crystal & symmetry & system & method & remark & result \\
\hline
potassium iron scandium sulfide KFeScS3 & No. 11 & - & r2SCAN & - & magnetization M 0.0 Bohr magnetons per atom \\
Pt2AuBi4 intermetallic & No. 227 & - & r2SCAN+rVV10 & - & ⟨q_Bader⟩(Pt) -0.91 e; ⟨q_Bader⟩(Au) -0.56 e; ⟨q_Bader⟩(Bi) 0.60 e \\
CuSiO3 & No. 51 & - & r2SCAN+rVV10 & - & max. atomic-sphere spin moment m_s 0.71 μB; energy by which the best altermagnetic configuration is favored over the best non-altermagnetic one -0.8 meV per magnetic atom \\
Cu(111) on La2SiO5(100) (X1 oxyorthosilicate structure) & - & - & r2SCAN+rVV10 with HSE06 band edges & - & electron injection barrier 2.79 eV \\
Ga7Al intermetallic & No. 225 & - & PET-MAD-S 1.6 (machine-learned potential) & - & G_Hill 2.72 GPa; VRH Young's modulus 8.03 GPa; C11 54.40 GPa; C12 52.12 GPa; C44 4.81 GPa; polycrystalline Poisson's ratio ν (Hill average) 0.475 \\
Ti2Ni2In intermetallic & No. 127 & - & OFR2 & - & DOS within ~0.2 eV of E_F 0.578 states/eV per atom \\
tetragonal GaAgS2 & - & S self-interstitial (S_i) & r2SCAN with HSE06 band edges & - & luminescence band width at room temperature for capture of an electron by the defect with charge +1 0.26 eV \\
ScPS4 & No. 14 & - & r2SCAN+rVV10 shifted to the HSE06 gap & - & refractive index in the long-wavelength limit 2.41; ion-clamped dielectric constant 5.80; refractive index n (λ = 589 nm) 2.54; static electronic birefringence 0.197; birefringence Δn at 589 nm 0.243; V-number 13 \\
ZnSnAs2(110) [I-42d]/InGaP2(112) [P-4m2] [zincblende (110)] heterostructure, lattice match 3 & - & - & HSE06 & not checked against measurements & valence band step from InGaP2 to ZnSnAs2 0.48 eV; conduction band step from InGaP2 to ZnSnAs2 -0.65 eV \\
La4NiSn8 intermetallic & No. 25 & (010) surface plane, top layer La2NiSn4, then La2Sn4 & r2SCAN & - & work function 3.6 eV \\
CdNa6Br2Cl6 & No. 225 & - & r2SCAN+rVV10 shifted to the HSE06 gap & - & refractive index in the long-wavelength limit 1.64; ion-clamped dielectric constant 2.70; refractive index n (λ = 589 nm) 1.67; V-number 43; E_onset (direct absorption, α = 1/μm) 5.72 eV; calculated energy difference ΔE (absorption onset minus band gap) 0.15 eV \\
AgGaMo2O8 & P-3m1 & - & r2SCAN & - & m_n* parallel to the (001) plane 2.2 mₑ; c-axis electron effective mass 7.2 mₑ \\